We ran r²SCAN+rVV10 on Cs2NpSnS4 (cesium neptunium tin sulfide) (space group P2/m) and found that its unsigned on-site spin magnetic moment (Np, w/ SOC) is 2.83 μ_B. We ran r2SCAN meta-GGA on VPtSi (vanadium platinum silicide) (space group Pnma) and found that its unsigned on-site spin magnetic moment (V, w/ SOC) is 1.94 μ_B. When FeEu2SbO6 (space group C2/m) is calculated with r²SCAN+U, the unsigned on-site spin magnetic moment (Eu, w/ SOC) is 6.36 μ_B, the unsigned on-site spin magnetic moment (Fe, w/ SOC) is 3.49 μ_B and the total spin magnetic moment with spin-orbit coupling is 8.96 μB per formula unit. We ran r2SCAN meta-GGA on K2IrTa3O12 (potassium iridium tantalum oxide) (space group R-3m) and found that its unsigned on-site spin magnetic moment (Ir, w/ SOC) is 0.67 μ_B and its total spin magnetic moment with spin-orbit coupling is 1.89 μB per formula unit. When Rb3Hg2MnCl9 (space group P-3m1) is calculated with r²SCAN+U+rVV10, the unsigned on-site spin magnetic moment (Mn, w/ SOC) is 4.43 μ_B. When VRuPt2 (space group Pmmn) is calculated with r2SCAN meta-GGA, the unsigned on-site spin magnetic moment (V, w/ SOC) is 0.71 μ_B, the unsigned on-site spin magnetic moment (Ru, w/ SOC) is 0.97 μ_B, the unsigned on-site spin magnetic moment (Pt, w/ SOC) is 0.20 μ_B and the total spin magnetic moment with spin-orbit coupling is 0.61 μB per formula unit. We ran r2SCAN meta-GGA on Mg2NiPt9 (space group P4/mmm) and found that its unsigned on-site spin magnetic moment (Ni, w/ SOC) is 0.94 μ_B. We ran r²SCAN+rVV10 on PaCs2Cl2F4 (space group C2/m) and found that its unsigned on-site spin magnetic moment (Pa, w/ SOC) is 0.72 μ_B and its total spin magnetic moment with spin-orbit coupling is 0.94 μB per formula unit. We ran r²SCAN+U on V6FeSb3O24 (space group R3) and found that its unsigned on-site spin magnetic moment (Fe, w/ SOC) is 4.01 μ_B and its total spin magnetic moment with spin-orbit coupling is 5.00 μB per formula unit. We ran r²SCAN+U on FeCuPb2Sr2O6 (space group Pnc2) and found that its unsigned on-site spin magnetic moment (Fe, w/ SOC) is 3.86 μ_B. We ran r2SCAN meta-GGA on Ba4Ir3O10 (barium iridium oxide) (space group P2_1/c) and found that its unsigned on-site spin magnetic moment (Ir, w/ SOC) is 0.08 μ_B and its total spin magnetic moment with spin-orbit coupling is 0.53 μB per formula unit. When MnUSe4 (manganese uranium selenide) (space group P2/m) is calculated with r²SCAN+rVV10, the unsigned on-site spin magnetic moment (Mn, w/ SOC) is 3.85 μ_B, the unsigned on-site spin magnetic moment (U, w/ SOC) is 1.36 μ_B, the unsigned on-site spin magnetic moment (Se, w/ SOC) is 0.13 μ_B and the total spin magnetic moment with spin-orbit coupling is 4.94 μB per formula unit. When LiNpSn2Br8 (lithium neptunium tin bromide) (space group P2/m) is calculated with r²SCAN+U, the unsigned on-site spin magnetic moment (Np, w/ SOC) is 3.65 μ_B and the total spin magnetic moment with spin-orbit coupling is 3.88 μB per formula unit. When Na2AgNpSe4 (space group P2/m) is calculated with r2SCAN meta-GGA, the unsigned on-site spin magnetic moment (Ag, w/ SOC) is 0.17 μ_B, the unsigned on-site spin magnetic moment (Np, w/ SOC) is 2.84 μ_B, the unsigned on-site spin magnetic moment (Se, w/ SOC) is 0.18 μ_B and the total spin magnetic moment with spin-orbit coupling is 1.96 μB per formula unit. When Tl4AgPu3S8 (thallium silver plutonium sulfide) (space group R-3m) is calculated with r²SCAN+rVV10, the unsigned on-site spin magnetic moment (Pu, w/ SOC) is 4.13 μ_B and the total spin magnetic moment with spin-orbit coupling is 12.55 μB per formula unit. We ran r2SCAN meta-GGA on Na2NbReO6 (sodium niobium rhenium oxide) (space group P2_1/c) and found that its unsigned on-site spin magnetic moment (Re, w/ SOC) is 0.54 μ_B. When BiCrPaO5 (bismuth chromium protactinium oxide) (space group C2/c) is calculated with r²SCAN+U, the unsigned on-site spin magnetic moment (Cr, w/ SOC) is 2.85 μ_B. When Ba2BiPuO6 (barium bismuth plutonium oxide) (space group C2/m) is calculated with r²SCAN+U, the unsigned on-site spin magnetic moment (Pu, w/ SOC) is 2.66 μ_B. We ran r²SCAN+rVV10 on AgMnTe2 (silver manganese telluride) (space group P2_1/m) and found that its unsigned on-site spin magnetic moment (Mn, w/ SOC) is 4.15 μ_B and its total spin magnetic moment with spin-orbit coupling is 4.04 μB per formula unit. When Rb2PuCl5 (space group Pnma) is calculated with r²SCAN+U, the unsigned on-site spin magnetic moment (Pu, w/ SOC) is 4.58 μ_B and the total spin magnetic moment with spin-orbit coupling is 4.86 μB per formula unit. We ran r2SCAN meta-GGA on NiPt3 (space group P4/mmm) and found that its unsigned on-site spin magnetic moment (Ni, w/ SOC) is 1.06 μ_B and its total spin magnetic moment with spin-orbit coupling is 1.84 μB per formula unit. When CsTl2VCl6 (cesium thallium vanadium chloride) (space group R-3) is calculated with r²SCAN+U+rVV10, the unsigned on-site spin magnetic moment (V, w/ SOC) is 1.76 μ_B and the total spin magnetic moment with spin-orbit coupling is 2.00 μB per formula unit. When Ni3Rh2Pt4 intermetallic (space group C2/m) is calculated with r2SCAN meta-GGA, the unsigned on-site spin magnetic moment (Ni, w/ SOC) is 0.97 μ_B, the unsigned on-site spin magnetic moment (Rh, w/ SOC) is 0.85 μ_B, the unsigned on-site spin magnetic moment (Pt, w/ SOC) is 0.33 μ_B and the total spin magnetic moment with spin-orbit coupling is 5.65 μB per formula unit. We ran r2SCAN meta-GGA on Li3MnAmN3 (lithium manganese americium nitride) (space group R-3) and found that its unsigned on-site spin magnetic moment (Mn, w/ SOC) is 1.98 μ_B and its unsigned on-site spin magnetic moment (Am, w/ SOC) is 5.47 μ_B.